## C29H28O4 in I-4, #82
r2SCAN+rVV10 results
average QTAIM atomic volume of C: 10.5 Å³
average QTAIM atomic volume of H: 6.8 Å³
average QTAIM atomic volume of O: 14.1 Å³

## La2ZnGa in P4/mmm, #123
DFT (r2SCAN) results
average QTAIM atomic volume of La: 25.2 Å³
average QTAIM atomic volume of Zn: 27.4 Å³
average QTAIM atomic volume of Ga: 29.1 Å³

## Na3Ca2TcO6 in C2/m
DFT (r2SCAN) results
average QTAIM atomic volume of Na: 8.3 Å³
average QTAIM atomic volume of Ca: 11.4 Å³
average QTAIM atomic volume of Tc: 10.1 Å³
average QTAIM atomic volume of O: 15.5 Å³

## Cs2FeI4 in P21/m
r2SCAN+U+rVV10 results
average QTAIM atomic volume of Cs: 41.1 Å³
average QTAIM atomic volume of Fe: 15.7 Å³
average QTAIM atomic volume of I: 55.2 Å³

## U3O8 (uranous-uranic oxide) in Cmmm, #65
r2SCAN+U results
average QTAIM atomic volume of U: 14.9 Å³
average QTAIM atomic volume of O: 15.5 Å³

## Ca2MnPtO6 in C2/m, #12
r2SCAN+U results
average QTAIM atomic volume of Ca: 11.2 Å³
average QTAIM atomic volume of Mn: 6.7 Å³
average QTAIM atomic volume of Pt: 12.2 Å³
average QTAIM atomic volume of O: 11.5 Å³

## Mg2CuSi2 in C2/m
DFT (r2SCAN) results
average QTAIM atomic volume of Mg: 6.3 Å³
average QTAIM atomic volume of Cu: 17.6 Å³
average QTAIM atomic volume of Si: 26.2 Å³

## RhAuGa4 in Imma, #74
DFT (r2SCAN) results
average QTAIM atomic volume of Rh: 20.4 Å³
average QTAIM atomic volume of Au: 24.5 Å³
average QTAIM atomic volume of Ga: 15.3 Å³

## Ag5Ga in C2/m, #12
DFT (r2SCAN) results
average QTAIM atomic volume of Ag: 17.3 Å³
average QTAIM atomic volume of Ga: 15.7 Å³

## hexagonal La2Ni7
DFT (r2SCAN) results
average QTAIM atomic volume of La: 19.3 Å³
average QTAIM atomic volume of Ni: 13.3 Å³

## LiPaCS in R-3m
DFT (r2SCAN) results
average QTAIM atomic volume of Li: 3.4 Å³
average QTAIM atomic volume of Pa: 18.5 Å³
average QTAIM atomic volume of C: 14.7 Å³
average QTAIM atomic volume of S: 30.8 Å³

## Cs2PaOI5 in I4mm, #107
r2SCAN+rVV10 results
average QTAIM atomic volume of Cs: 42.1 Å³
average QTAIM atomic volume of Pa: 20.2 Å³
average QTAIM atomic volume of O: 23.3 Å³
average QTAIM atomic volume of I: 51.8 Å³

## Ti4ZnSn in C2/m
DFT (r2SCAN) results
average QTAIM atomic volume of Ti: 14.4 Å³
average QTAIM atomic volume of Zn: 19.3 Å³
average QTAIM atomic volume of Sn: 26.4 Å³

## LaMgIn2Al in I-4m2, #119
DFT (r2SCAN) results
average QTAIM atomic volume of La: 26.5 Å³
average QTAIM atomic volume of Mg: 7.4 Å³
average QTAIM atomic volume of In: 35.7 Å³
average QTAIM atomic volume of Al: 20.7 Å³

## Mn3PdO8 in R-3m
r2SCAN+U+rVV10 results
average QTAIM atomic volume of Mn: 6.9 Å³
average QTAIM atomic volume of Pd: 10.9 Å³
average QTAIM atomic volume of O: 12.1 Å³

## Ba2CaAlSi2 in Ibam, #72
DFT (r2SCAN) results
average QTAIM atomic volume of Ba: 33.4 Å³
average QTAIM atomic volume of Ca: 15.4 Å³
average QTAIM atomic volume of Al: 11.7 Å³
average QTAIM atomic volume of Si: 42.7 Å³

## Zr3SnO4F6 in Fm-3m, #225
DFT (r2SCAN) results
average QTAIM atomic volume of Zr: 9.4 Å³
average QTAIM atomic volume of Sn: 18.5 Å³
average QTAIM atomic volume of O: 11.5 Å³
average QTAIM atomic volume of F: 11.6 Å³

## YSc2PdO in P4/mmm, #123
DFT (r2SCAN) results
average QTAIM atomic volume of Y: 15.7 Å³
average QTAIM atomic volume of Sc: 12.6 Å³
average QTAIM atomic volume of Pd: 36.3 Å³
average QTAIM atomic volume of O: 11.9 Å³

## BaPtBr5 in C2/c, #15
r2SCAN+rVV10 results
average QTAIM atomic volume of Ba: 28.2 Å³
average QTAIM atomic volume of Pt: 17.8 Å³
average QTAIM atomic volume of Br: 31.6 Å³

## WH in P63/mmc
DFT (r2SCAN) results
average QTAIM atomic volume of W: 14.2 Å³
average QTAIM atomic volume of H: 3.3 Å³

## Sr7CaMn5Ti3O24 in Cm
r2SCAN+U results
average QTAIM atomic volume of Sr: 14.8 Å³
average QTAIM atomic volume of Ca: 11.8 Å³
average QTAIM atomic volume of Mn: 6.6 Å³
average QTAIM atomic volume of Ti: 6.5 Å³
average QTAIM atomic volume of O: 11.8 Å³

## Na2CoGaO4 in R-3m, #166
r2SCAN+U results
average QTAIM atomic volume of Na: 7.3 Å³
average QTAIM atomic volume of Co: 7.7 Å³
average QTAIM atomic volume of Ga: 7.0 Å³
average QTAIM atomic volume of O: 12.1 Å³

## NaTl5Br6 in C2/m
r2SCAN+rVV10 results
average QTAIM atomic volume of Na: 10.1 Å³
average QTAIM atomic volume of Tl: 32.6 Å³
average QTAIM atomic volume of Br: 39.2 Å³

## MgCo2Ga2 in P4/m, #83
DFT (r2SCAN) results
average QTAIM atomic volume of Mg: 5.8 Å³
average QTAIM atomic volume of Co: 15.8 Å³
average QTAIM atomic volume of Ga: 15.0 Å³